Calculated properties

Y2AuH4 (I4/mmm) by DFT (r2SCAN) -> magnetic moment 0.00 μB per formula unit
EuPdPtAs₂ (No. 129) by DFT (PBE) (remark: another spin order may be lower) -> total spin moment 6.82 μB per formula unit
Si₂Se (No. 63) by r²SCAN+rVV10 -> magnetic moment 0.00 μB/formula unit
CoGa5O9 (P-3) by DFT (r2SCAN) -> net magnetic moment 0.00 μB per formula unit
Y₄C₄Te (No. 2) by r²SCAN+rVV10 -> total magnetic moment 0.00 μB per formula unit
TiMnCoPt (No. 47) by DFT-LDA -> total magnetic moment 1.87 μB/formula unit
PtZnAl₃ (No. 156) by DFT (PBE) -> magnetic moment 0.00 μB/formula unit
Cr2BiBr2I (Pmm2) by r²SCAN+rVV10 (remark: doubtful: the k-mesh, or the interpolation on it, may be too coarse; another spin order may be lower) -> total magnetic moment per formula unit 6.61 μB
Y₃Hf₃TiN₈ (No. 166) by DFT (r2SCAN) -> net moment per formula unit 0.00 μB
Ba3ZnRuIrO9 (P-3m1) by DFT (r2SCAN) -> net moment per formula unit 0.00 μB
Ba₂RuCdO₆ (No. 225) by LAK -> magnetic moment 2.0 μB/formula unit
LaAuIn (No. 189) by DFT (PBE) -> net magnetic moment 0.00 μB/formula unit
PdPtNi2 (R-3m) by r²SCAN+rVV10 (remark: another spin order may be lower) -> magnetic moment 2.23 μB per formula unit
HfTaN₃ (No. 73) by DFT (r2SCAN) -> total magnetic moment per formula unit 0.00 μB
InFeVBr₆ (No. 149) by DFT (PBEsol) (remark: not the ground state) -> net magnetic moment 6.46 μB per formula unit
VNbO₄ (No. 35) by DFT (r2SCAN) (remark: other calculations of this phase find no net moment) -> magnetic moment per formula unit 1.94 μB